DFT results

F$_5$InO$_8$P$_2$Sn$_2$ (P2$_1$/c, No. 14)
functional: r²SCAN
cell volume V: 524.9 Å³
number of atoms in the cell: 36

AlLi$_2$Pd (F$\bar{4}$3m, No. 216)
functional: PET-OMat-S (machine-learned potential)
conventional cell volume (16 atoms): 226.7 Å³

LaNRh$_2$Si$_2$ (I4/mmm, No. 139)
functional: HSE
volume of the unit cell (Z = 2): 188.0 Å³

Au$_2$KNaTe$_2$ (P$\bar{3}$m1, No. 164)
functional: MACE-MPA-0 (machine-learned potential)
unit cell volume: 184.2 Å³
number of formula units Z: 1
volume per atom: 30.69 Å³

Co6GeSi (I41/amd)
functional: r²SCAN
volume of the unit cell: 351.7 Å³
number of formula units Z: 4

AlCo$_6$Ga$_2$Ta$_3$ (Immm, No. 71)
functional: r²SCAN
volume of the conventional unit cell: 310.3 Å³
number of formula units Z: 2
volume per atom: 12.93 Å³

AlCa$_5$Cd$_4$ (P4/mmm, No. 123)
functional: GGA-PBEsol
unit-cell volume (10 atoms): 263.9 Å³

Sr2ZnH6 (I4/mmm)
functional: PET-MAD-S 1.6 (machine-learned potential)
cell volume (18 atoms): 212.5 Å³
volume per atom: 11.81 Å³

Ni$_3$Te$_2$ (P2$_1$/m, No. 11)
functional: GGA-PBEsol
unit cell volume: 166.4 Å³
number of atoms in the cell: 10

TlEuSe2 (R-3m)
functional: r2SCAN+rVV10
unit cell volume (hexagonal axes): 352.7 Å³
number of formula units Z: 3

Pb$_2$Rh (Fm$\bar{3}$m, No. 225)
functional: GGA-PBEsol
cell volume: 284.6 Å³
number of formula units Z: 4

AlN$_6$Sc$_5$ (C2/m, No. 12)
functional: MACE-MPA-0 (machine-learned potential)
unit cell volume: 265.1 Å³
number of formula units Z: 2

alpha-MgH2 (P42/mnm)
functional: GGA-PBEsol
unit cell volume: 60.02 Å³
number of formula units Z: 2

H$_4$Ni$_2$Th (P6/mmm, No. 191)
functional: r²SCAN
volume of the conventional unit cell (7 atoms): 66.50 Å³
volume per atom: 9.500 Å³

RhTiZn (P4/mmm, No. 123)
functional: GGA-PBE
unit-cell volume (6 atoms): 88.56 Å³

FNbO$_4$Se (P2$_1$/c, No. 14)
functional: r2SCAN+rVV10
unit cell volume (Z = 4): 408.5 Å³

AsCaCu (P6$_3$/mmc, No. 194)
functional: HSE
unit cell volume: 120.7 Å³
number of atoms in the cell: 6

Nb2WReS8 (Amm2, #38)
functional: r2SCAN+rVV10
unit cell volume (48 atoms): 884.8 Å³
volume per atom: 18.43 Å³

SiSn (Cm, No. 8)
functional: GGA-PBEsol
conventional cell volume: 641.7 Å³
number of atoms in the cell: 24

Cs$_2$HgTe (Fm$\bar{3}$m, No. 225)
functional: r²SCAN
conventional cell volume: 730.3 Å³
number of atoms in the cell: 16
volume per atom: 45.64 Å³

Co$_{13}$Cu$_5$Y$_6$ (Amm2, No. 38)
functional: r²SCAN
volume of the conventional unit cell (48 atoms): 712.8 Å³

O$_6$Sc$_2$Te (P321, No. 150)
functional: r2SCANh
unit cell volume: 317.2 Å³
number of formula units Z: 3

RbSe$_6$Th$_2$ (Immm, No. 71)
functional: r2SCAN+rVV10
conventional cell volume (18 atoms): 529.4 Å³
volume per atom: 29.41 Å³

AgC$_6$LiMg$_2$ (Cm, No. 8)
functional: r²SCAN
unit-cell volume (20 atoms): 309.8 Å³